DFT (r2SCAN) predicts that HfPd2Si in P63/mmc has an electronic DOS in a window of about ±0.2 eV centered on the Fermi energy of 0.626 states/eV per atom.

vdW-DF-cx gives VRu2Zn in No. 123 an electronic DOS in a window of about ±0.2 eV centered on the Fermi energy of 0.688 states/eV per atom and an average electron speed at the Fermi level of 3.510 10⁵ m/s.

r2SCAN-L gives Hf5Ru3 in No. 123 an electronic DOS in a window of about ±0.2 eV centered on the Fermi energy of 0.691 states/eV per atom.

HSE12+SOC predicts that YZn2GaAl in No. 44 has an electronic DOS in a window of about ±0.2 eV centered on the Fermi energy of 0.160 states/eV per atom.

DFT-PBEsol gives ordered YTe0.5S0.5 in No. 166 an electronic DOS in a window of about ±0.2 eV centered on the Fermi energy of 0.363 states/eV per atom, an average electron speed at the Fermi level of 3.864 10⁵ m/s, a VRH shear modulus G of 39.71 GPa, an E_VRH of 102.5 GPa, a c11 of 129.9 GPa and a c12 of 51.87 GPa.

MS0 gives Cu2Ge in No. 225 an electronic DOS in a window of about ±0.2 eV centered on the Fermi energy of 0.361 states/eV per atom and an average electron speed at the Fermi level of 10.90 10⁵ m/s.

HSE12s+SOC gives TaNbC2 in R3m an electronic DOS in a window of about ±0.2 eV centered on the Fermi energy of 0.055 states/eV per atom.

hybrid DFT (HSE06) predicts that Sn3C in No. 166 has an electronic DOS in a window of about ±0.2 eV centered on the Fermi energy of 0.264 states/eV per atom.

rev-vdW-DF2 gives NbZr2TiN4 in No. 25 an electronic DOS in a window of about ±0.2 eV centered on the Fermi energy of 0.417 states/eV per atom.

DFT-PBEsol gives CaRuC in No. 129 an electronic DOS in a window of about ±0.2 eV centered on the Fermi energy of 0.446 states/eV per atom, a VRH shear modulus G of 39.53 GPa, an E_VRH of 96.18 GPa, a c11 of 169.4 GPa, a c12 of 55.49 GPa and a c13 of 16.20 GPa.

rVV10 predicts that Ba4AuZn in No. 123 has an electronic DOS in a window of about ±0.2 eV centered on the Fermi energy of 1.147 states/eV per atom.

AM05 predicts that Mo2GaC in No. 187 has an electronic DOS in a window of about ±0.2 eV centered on the Fermi energy of 0.572 states/eV per atom and an average electron speed at the Fermi level of 3.719 10⁵ m/s.

HISS predicts that TiNb2WN4 in Pmm2 has an electronic DOS in a window of about ±0.2 eV centered on the Fermi energy of 0.089 states/eV per atom.

DFT-PBEsol gives TaNiSi in F-43m (at 20 GPa) an electronic DOS in a window of about ±0.2 eV centered on the Fermi energy of 0.681 states/eV per atom, an average electron speed at the Fermi level of 4.077 10⁵ m/s, an unscreened plasma energy averaged over polarisation directions of 5.063 eV and a direction-averaged resistivity scaling figure of merit (ρ0λ) of 8.625 10⁻¹⁶ Ω m².

DFT (r2SCAN) gives the (100) surface of D022 TaNi3 in I4/mmm (7.2 Å film) an electronic DOS in a window of about ±0.2 eV centered on the Fermi energy of 0.953 states/eV per atom.

DFT-PBEsol predicts that Zr3NiO in No. 63 (+1% uniaxial strain along [100], other dimensions held) has an electronic DOS in a window of about ±0.2 eV centered on the Fermi energy of 0.683 states/eV per atom, a strain energy of 1.322 meV atom⁻¹ and a σ_uniaxial (tensile > 0) of 2.818 GPa.

DFT (r2SCAN) gives the (11-20) face of Ti4InSbN2 in No. 187 (4.7 Å film) an electronic DOS in a window of about ±0.2 eV centered on the Fermi energy of 0.557 states/eV per atom.

HSE12s+SOC gives Ti2NbSi2 in No. 127 an electronic DOS in a window of about ±0.2 eV centered on the Fermi energy of 0.359 states/eV per atom.

hybrid DFT (HSE06) gives CO2 in No. 225 an electronic DOS in a window of about ±0.2 eV centered on the Fermi energy of 0.429 states/eV per atom and an average electron speed at the Fermi level of 4.536 10⁵ m/s.

hybrid DFT (HSE06) predicts that the (11-20) face of Sc4ZnC2Bi in No. 187 (5.0 Å film) has an electronic DOS in a window of about ±0.2 eV centered on the Fermi energy of 0.342 states/eV per atom.

WC predicts that TaNbCN in No. 186 has an electronic DOS in a window of about ±0.2 eV centered on the Fermi energy of 0.306 states/eV per atom.

hybrid DFT (HSE06) gives Ga2B2As3Sb in No. 156 (+2% biaxial strain in the (10-10) plane) an electronic DOS in a window of about ±0.2 eV centered on the Fermi energy of 0.119 states/eV per atom, a strain energy of 6.991 meV atom⁻¹ and a mean in-plane stress (negative in compression) of 3.394 GPa.

LDA (VWN) predicts that the (10-10) face of Y3IrAu2In3 in No. 189 (13.2 Å film) has an electronic DOS in a window of about ±0.2 eV centered on the Fermi energy of 0.818 states/eV per atom.

rSCAN gives PtGe4S3Te2 in No. 107 an electronic DOS in a window of about ±0.2 eV centered on the Fermi energy of 0.317 states/eV per atom.

GAM predicts that the (11-20) face of LaZnSi in No. 187 (23.0 Å film) has an electronic DOS in a window of about ±0.2 eV centered on the Fermi energy of 0.851 states/eV per atom.

TM predicts that SrMgAu2Si2 in P-3m1 has an electronic DOS in a window of about ±0.2 eV centered on the Fermi energy of 0.346 states/eV per atom.

DFT (r2SCAN) gives NbVW in P3m1 an electronic DOS in a window of about ±0.2 eV centered on the Fermi energy of 1.107 states/eV per atom, an average electron speed at the Fermi level of 3.867 10⁵ m/s, an unscreened plasma energy averaged over polarisation directions of 6.654 eV, an in-plane Drude plasma frequency of 6.623 eV, a Drude plasma frequency for light polarized along c of 6.715 eV and a direction-averaged resistivity scaling figure of merit (ρ0λ) of 5.909 10⁻¹⁶ Ω m².

SOGGA gives CdAg3 in No. 221 an electronic DOS in a window of about ±0.2 eV centered on the Fermi energy of 0.263 states/eV per atom and an average electron speed at the Fermi level of 12.79 10⁵ m/s.

DFT (r2SCAN) gives HoSH in No. 187 (on the lattice of HoSeH) an electronic DOS in a window of about ±0.2 eV centered on the Fermi energy of 1.767 states/eV per atom, an average electron speed at the Fermi level of 0.451 10⁵ m/s, a spin polarisation of the electronic states near the Fermi level of -95.54 % and a largest single-site spin moment (m_max) of 3.824 μB.

r2SCAN+rVV10 predicts that NiIr2Se4 in C2/m (-2.4% uniaxial strain along [001], other dimensions held) has an electronic DOS in a window of about ±0.2 eV centered on the Fermi energy of 0.634 states/eV per atom.

DFT (LDA) gives HfSnSe2Te2 in P-3m1 (-1.2% uniaxial strain along [0001]) an electronic DOS in a window of about ±0.2 eV centered on the Fermi energy of 0.181 states/eV per atom.

DFT (r2SCAN) predicts that GeSc2Te4 in No. 166 has an electronic DOS in a window of about ±0.2 eV centered on the Fermi energy of 0.740 states/eV per atom.